Simulation summary

formula  symmetry  functional  result
IOPu  P4/nmm  r²SCAN  cell volume V 155.0 Å³; number of formula units Z 2
AlCoCu  Pmmm  GGA-PBEsol  unit cell volume (3 atoms) 41.16 Å³; volume per atom 13.72 Å³
AlCTaZr  P-6m2  PET-MAD-S 1.6 (machine-learned potential)  cell volume (Z = 2) 125.5 Å³; volume per atom 15.69 Å³
As2GaNaSr3Te2  P2_1/c  r2SCANh  cell volume V 1102 Å³; number of formula units Z 4; volume per atom 30.61 Å³
cubic strontium zirconium oxide  Pm-3m  GGA-PBEsol  conventional cell volume (5 atoms) 70.63 Å³
Y4Pt4SnGe3  P-43m  r²SCAN  unit cell volume 270.8 Å³; number of formula units Z 1
LaCo3SiB  P6/mmm  r²SCAN  unit cell volume 152.3 Å³; number of atoms in the cell 12
thallium(I) trithiocarbonate  C2/c  r2SCAN+rVV10  cell volume (24 atoms) 568.3 Å³